Calculations on monoclinic CuAl(001)/half-Heusler LiAlGe(110) with r2SCAN+rVV10 yield a d<sub>min</sub> (film–substrate) of 2.46 angstrom and a dipole potential step across the interface of 0.858 eV.
With r2SCAN+rVV10, we obtain for ferroelectric orthorhombic HfO<sub>2</sub>(210)/trigonal SiO<sub>2</sub>(10-10) a d<sub>min</sub> (film–substrate) of 1.64 angstrom.